Sc2AgGe2 (P4/mbm, #127) by r²SCAN => interband imaginary permittivity ε″ at 0.5 eV 36, interband imaginary permittivity ε″ at 0.75 eV 28, interband imaginary permittivity ε″ at 1 eV 20, interband imaginary permittivity ε″ at 1.25 eV 17, interband imaginary permittivity ε″ at 1.5 eV 17, interband imaginary permittivity ε″ at 2 eV 16
VMnGa (P63/mmc, #194) by r²SCAN => interband imaginary permittivity ε″ at 3 eV 15, interband imaginary permittivity ε″ at 5 eV 8.0
ZrTaC (Pmmn, #59) by r²SCAN => interband imaginary permittivity ε″ at 0.5 eV 47, interband imaginary permittivity ε″ at 0.75 eV 29, interband imaginary permittivity ε″ at 1 eV 22, interband imaginary permittivity ε″ at 1.25 eV 20, interband imaginary permittivity ε″ at 1.5 eV 23, interband imaginary permittivity ε″ at 2 eV 23
Ag5BiSe6 (C2/m, #12) by r²SCAN => interband imaginary permittivity ε″ at 0.5 eV 73, interband imaginary permittivity ε″ at 0.75 eV 41, interband imaginary permittivity ε″ at 1 eV 23, interband imaginary permittivity ε″ at 1.25 eV 16, interband imaginary permittivity ε″ at 1.5 eV 9.8, interband imaginary permittivity ε″ at 2 eV 6.6
CaLa2Sc (P4/mmm, #123) by r²SCAN => interband imaginary permittivity ε″ at 3 eV 8.3, interband imaginary permittivity ε″ at 5 eV 3.1
Pt6Cu5Al (Cmmm, #65) by r²SCAN => interband imaginary permittivity ε″ at 0.5 eV 60, interband imaginary permittivity ε″ at 0.75 eV 39, interband imaginary permittivity ε″ at 1 eV 30, interband imaginary permittivity ε″ at 1.25 eV 24, interband imaginary permittivity ε″ at 1.5 eV 20, interband imaginary permittivity ε″ at 2 eV 16
Ta4GaC2As (P-6m2) by r²SCAN => interband imaginary permittivity ε″ at 0.5 eV 56, interband imaginary permittivity ε″ at 0.75 eV 51, interband imaginary permittivity ε″ at 1 eV 33, interband imaginary permittivity ε″ at 1.25 eV 28, interband imaginary permittivity ε″ at 1.5 eV 20, interband imaginary permittivity ε″ at 2 eV 20
AuSn2S (R-3m, #166) by r²SCAN => interband imaginary permittivity ε″ at 3 eV 13, interband imaginary permittivity ε″ at 5 eV 4.9
MgInGe (P-62m, #189) by r²SCAN => interband imaginary permittivity ε″ at 0.5 eV 59, interband imaginary permittivity ε″ at 0.75 eV 48, interband imaginary permittivity ε″ at 1 eV 36, interband imaginary permittivity ε″ at 1.25 eV 36, interband imaginary permittivity ε″ at 1.5 eV 46, interband imaginary permittivity ε″ at 2 eV 44
LaNiP (I41md, #109) by r²SCAN => interband imaginary permittivity ε″ at 3 eV 9.0, interband imaginary permittivity ε″ at 5 eV 8.3
Mg6PdIn5 (Cmmm, #65) by r²SCAN => interband imaginary permittivity ε″ at 3 eV 7.8, interband imaginary permittivity ε″ at 5 eV 2.2
BaCa2Mg2 (P4/mbm, #127) by r²SCAN => interband imaginary permittivity ε″ at 3 eV 5.9, interband imaginary permittivity ε″ at 5 eV 2.1
SrNiAuP (P4/nmm, #129) by r²SCAN => interband imaginary permittivity ε″ at 0.5 eV 71, interband imaginary permittivity ε″ at 0.75 eV 52, interband imaginary permittivity ε″ at 1 eV 20, interband imaginary permittivity ε″ at 1.25 eV 13, interband imaginary permittivity ε″ at 1.5 eV 13, interband imaginary permittivity ε″ at 2 eV 8.2
Ni3Pb2S2 (R-3m, #166) by r²SCAN => interband imaginary permittivity ε″ at 3 eV 12, interband imaginary permittivity ε″ at 5 eV 7.3
Mg3AgZn (Cmcm, #63) by r²SCAN => interband imaginary permittivity ε″ at 3 eV 4.8, interband imaginary permittivity ε″ at 5 eV 1.2
ScRuZn4 (F-43m) by r²SCAN => interband imaginary permittivity ε″ at 3 eV 24, interband imaginary permittivity ε″ at 5 eV 6.8
ZrNiIrZn (I-4m2, #119) by r²SCAN => interband imaginary permittivity ε″ at 3 eV 18, interband imaginary permittivity ε″ at 5 eV 14
ScIr2B2 (I4/mmm, #139) by r²SCAN => interband imaginary permittivity ε″ at 3 eV 18, interband imaginary permittivity ε″ at 5 eV 9.8
YMn2Al2C (P4/mmm, #123) by r²SCAN => interband imaginary permittivity ε″ at 0.5 eV 66, interband imaginary permittivity ε″ at 0.75 eV 28, interband imaginary permittivity ε″ at 1 eV 34, interband imaginary permittivity ε″ at 1.25 eV 25, interband imaginary permittivity ε″ at 1.5 eV 21, interband imaginary permittivity ε″ at 2 eV 18
Pd3InSb2 (P21/m, #11) by r²SCAN => interband imaginary permittivity ε″ at 0.5 eV 78, interband imaginary permittivity ε″ at 0.75 eV 55, interband imaginary permittivity ε″ at 1 eV 40, interband imaginary permittivity ε″ at 1.25 eV 29, interband imaginary permittivity ε″ at 1.5 eV 30, interband imaginary permittivity ε″ at 2 eV 22
EuRu2P2 (I4/mmm, #139) by r²SCAN => interband imaginary permittivity ε″ at 0.5 eV 32, interband imaginary permittivity ε″ at 0.75 eV 29, interband imaginary permittivity ε″ at 1 eV 17, interband imaginary permittivity ε″ at 1.25 eV 13, interband imaginary permittivity ε″ at 1.5 eV 18, interband imaginary permittivity ε″ at 2 eV 13
Ni6IrPt (P4/mmm, #123) by r²SCAN => interband imaginary permittivity ε″ at 3 eV 12, interband imaginary permittivity ε″ at 5 eV 5.2
CuAgZn4 (P4/mmm, #123) by r²SCAN => interband imaginary permittivity ε″ at 0.5 eV 37, interband imaginary permittivity ε″ at 0.75 eV 23, interband imaginary permittivity ε″ at 1 eV 11, interband imaginary permittivity ε″ at 1.25 eV 5.6, interband imaginary permittivity ε″ at 1.5 eV 13, interband imaginary permittivity ε″ at 2 eV 20
TaMoC (P4/nmm, #129) by r²SCAN => interband imaginary permittivity ε″ at 0.5 eV 39, interband imaginary permittivity ε″ at 0.75 eV 21, interband imaginary permittivity ε″ at 1 eV 25, interband imaginary permittivity ε″ at 1.25 eV 22, interband imaginary permittivity ε″ at 1.5 eV 22, interband imaginary permittivity ε″ at 2 eV 25
BaMgZnSn2 (I-4m2, #119) by r²SCAN => interband imaginary permittivity ε″ at 3 eV 17, interband imaginary permittivity ε″ at 5 eV 5.5
Ta2W5Mo (Pbam, #55) by r²SCAN => interband imaginary permittivity ε″ at 0.5 eV 39, interband imaginary permittivity ε″ at 0.75 eV 29, interband imaginary permittivity ε″ at 1 eV 30, interband imaginary permittivity ε″ at 1.25 eV 32, interband imaginary permittivity ε″ at 1.5 eV 31, interband imaginary permittivity ε″ at 2 eV 22
MgPtGe (Pnma, #62) by r²SCAN => interband imaginary permittivity ε″ at 0.5 eV 56, interband imaginary permittivity ε″ at 0.75 eV 55, interband imaginary permittivity ε″ at 1 eV 37, interband imaginary permittivity ε″ at 1.25 eV 30, interband imaginary permittivity ε″ at 1.5 eV 24, interband imaginary permittivity ε″ at 2 eV 12
La2Rh4Sn3Ge (P-4m2, #115) by r²SCAN => interband imaginary permittivity ε″ at 0.5 eV 67, interband imaginary permittivity ε″ at 0.75 eV 54, interband imaginary permittivity ε″ at 1 eV 38, interband imaginary permittivity ε″ at 1.25 eV 21, interband imaginary permittivity ε″ at 1.5 eV 17, interband imaginary permittivity ε″ at 2 eV 13
DyNiGe (Pnma, #62) by r²SCAN => interband imaginary permittivity ε″ at 0.5 eV 35, interband imaginary permittivity ε″ at 0.75 eV 18, interband imaginary permittivity ε″ at 1 eV 14, interband imaginary permittivity ε″ at 1.25 eV 19, interband imaginary permittivity ε″ at 1.5 eV 18, interband imaginary permittivity ε″ at 2 eV 14
BaCa2Zn (P4/mmm) by r²SCAN => interband imaginary permittivity ε″ at 3 eV 3.6, interband imaginary permittivity ε″ at 5 eV 2.5
HfZrPd2Au2In2 (P-4m2, #115) by r²SCAN => interband imaginary permittivity ε″ at 3 eV 12, interband imaginary permittivity ε″ at 5 eV 12
ZrNiAs (P63/mmc, #194) by r²SCAN => interband imaginary permittivity ε″ at 3 eV 15, interband imaginary permittivity ε″ at 5 eV 12